La2S3 (Pnma) by r²SCAN+rVV10 and r²SCAN => dimensionless Fröhlich coupling strength for electrons 1.24, polaron binding energy for electrons 45 meV, polaron mass for electrons 0.61 m_0, mean longitudinal optical phonon energy 36 meV
CaScO4B (Pnma) by r²SCAN => dimensionless Fröhlich coupling strength for electrons 5.65, Fröhlich coupling constant α for holes 5.83, mean longitudinal optical phonon energy 69 meV
zinc aluminum sulfide Zn2Al2S5 (P21) by r²SCAN => dimensionless Fröhlich coupling strength for electrons 0.713, polaron binding energy for electrons 33 meV, polaron mass for electrons 0.33 m_0, Fröhlich coupling constant α for holes 1.81, stabilisation energy of the hole polaron 85 meV, mean longitudinal optical phonon energy 46 meV
lithium strontium gallium nitride LiSrGaN2 (C2/m) by r²SCAN => dimensionless Fröhlich coupling strength for electrons 1.13, polaron binding energy for electrons 60 meV, polaron mass for electrons 0.32 m_0, mean longitudinal optical phonon energy 52 meV
magnesium indium bromide MgInBr3 (Pnma) by r²SCAN+rVV10 and r²SCAN => dimensionless Fröhlich coupling strength for electrons 4.33, polaron binding energy for electrons 79 meV, Fröhlich coupling constant α for holes 4.77, stabilisation energy of the hole polaron 87 meV, mean longitudinal optical phonon energy 17 meV
calcium lanthanum copper selenide CaLaCuSe3 (Cmcm) by r²SCAN+rVV10 and r²SCAN => dimensionless Fröhlich coupling strength for electrons 1.84, polaron binding energy for electrons 49 meV, polaron mass for electrons 1.4 m_0, Fröhlich coupling constant α for holes 1.94, stabilisation energy of the hole polaron 52 meV, m_pol (holes) 1.9 m_0
Mg2B2O5 (P-1) by r²SCAN => dimensionless Fröhlich coupling strength for electrons 2.04, polaron binding energy for electrons 179 meV, polaron mass for electrons 0.72 m_0, Fröhlich coupling constant α for holes 6.73, mean longitudinal optical phonon energy 85 meV
GeO2N (Pm) by r²SCAN+rVV10 and r²SCAN => dimensionless Fröhlich coupling strength for electrons 2.50, polaron binding energy for electrons 152 meV, polaron mass for electrons 1.7 m_0, Fröhlich coupling constant α for holes 5.31, stabilisation energy of the hole polaron 340 meV, mean longitudinal optical phonon energy 59 meV
MoCs2O2S2 (P21/c) by r²SCAN+rVV10 and r²SCAN => dimensionless Fröhlich coupling strength for electrons 8.89, Fröhlich coupling constant α for holes 8.60, mean longitudinal optical phonon energy 20 meV
ZnBaOTe (P63mc) by r²SCAN+rVV10 and r²SCAN => dimensionless Fröhlich coupling strength for electrons 0.914, polaron binding energy for electrons 30 meV, polaron mass for electrons 0.25 m_0, Fröhlich coupling constant α for holes 1.62, stabilisation energy of the hole polaron 53 meV, m_pol (holes) 1.2 m_0
Sr2SeO5 (I4mm) by r²SCAN => dimensionless Fröhlich coupling strength for electrons 4.00, polaron binding energy for electrons 156 meV, polaron mass for electrons 1.6 m_0, Fröhlich coupling constant α for holes 8.14, mean longitudinal optical phonon energy 37 meV
magnesium cadmium selenide MgCd2Se3 (Imm2) by r²SCAN+rVV10 and r²SCAN => dimensionless Fröhlich coupling strength for electrons 0.541, polaron binding energy for electrons 15 meV, polaron mass for electrons 0.16 m_0, Fröhlich coupling constant α for holes 1.19, stabilisation energy of the hole polaron 34 meV, mean longitudinal optical phonon energy 28 meV
HoMoO4Br (P-1) by r²SCAN => dimensionless Fröhlich coupling strength for electrons 4.34, polaron binding energy for electrons 191 meV, polaron mass for electrons 5.2 m_0, mean longitudinal optical phonon energy 41 meV
lithium strontium phosphide LiSrP (P63/mmc) by r²SCAN => dimensionless Fröhlich coupling strength for electrons 1.41, polaron binding energy for electrons 48 meV, polaron mass for electrons 0.65 m_0, Fröhlich coupling constant α for holes 1.25, stabilisation energy of the hole polaron 42 meV, m_pol (holes) 0.59 m_0
zinc indium aluminum telluride ZnInAlTe4 (I-4) by r²SCAN+rVV10 and r²SCAN => dimensionless Fröhlich coupling strength for electrons 0.431, polaron binding energy for electrons 10 meV, polaron mass for electrons 0.33 m_0, Fröhlich coupling constant α for holes 0.529, stabilisation energy of the hole polaron 13 meV, m_pol (holes) 0.51 m_0
copper magnesium aluminum oxide CuMg14AlO16 (Pmmm) by r²SCAN => dimensionless Fröhlich coupling strength for electrons 2.44, polaron binding energy for electrons 162 meV, polaron mass for electrons 0.62 m_0, Fröhlich coupling constant α for holes 10.7, mean longitudinal optical phonon energy 64 meV
La2Ag2O2TeS (P4mm) by r²SCAN => dimensionless Fröhlich coupling strength for electrons 1.21, polaron binding energy for electrons 44 meV, polaron mass for electrons 0.44 m_0, Fröhlich coupling constant α for holes 1.80, stabilisation energy of the hole polaron 66 meV, m_pol (holes) 0.88 m_0
AgSbTeO6 (P-31c) by r²SCAN => dimensionless Fröhlich coupling strength for electrons 1.42, polaron binding energy for electrons 69 meV, polaron mass for electrons 0.44 m_0
Nd3CuGeS7 (P63) by r²SCAN => dimensionless Fröhlich coupling strength for electrons 1.39, polaron binding energy for electrons 43 meV, polaron mass for electrons 0.93 m_0, Fröhlich coupling constant α for holes 1.92, stabilisation energy of the hole polaron 59 meV, m_pol (holes) 1.8 m_0
1T-PtS2 by r²SCAN+rVV10 and r²SCAN => dimensionless Fröhlich coupling strength for electrons 0.051, polaron binding energy for electrons 2.1 meV, polaron mass for electrons 0.32 m_0, mean longitudinal optical phonon energy 40 meV
w-BN by r²SCAN => dimensionless Fröhlich coupling strength for electrons 0.465, polaron binding energy for electrons 75 meV, polaron mass for electrons 0.45 m_0, Fröhlich coupling constant α for holes 0.662, stabilisation energy of the hole polaron 107 meV, m_pol (holes) 1.0 m_0
Rb2Hg2PdCl8 (C2/m) by r²SCAN+rVV10 and r²SCAN => dimensionless Fröhlich coupling strength for electrons 8.35, Fröhlich coupling constant α for holes 9.99, mean longitudinal optical phonon energy 15 meV
LiNa3P2O7 (C2221) by r²SCAN => dimensionless Fröhlich coupling strength for electrons 3.91, polaron binding energy for electrons 196 meV, polaron mass for electrons 1.3 m_0, Fröhlich coupling constant α for holes 14.6, mean longitudinal optical phonon energy 47 meV
Cs2NaAu3C6N6 (P63/mmc) by r²SCAN => dimensionless Fröhlich coupling strength for electrons 2.81, polaron binding energy for electrons 47 meV, mean longitudinal optical phonon energy 16 meV